Computed values

Bi2La2O2Sr [I4/mmm, tetragonal]; r2SCAN, from the optical spectrum; intraband plasma energy ħω_p: 4.70 eV